## Zr10In3Bi3 (#189)
r²SCAN+rVV10 results
total magnetic moment per formula unit: 0.00 μB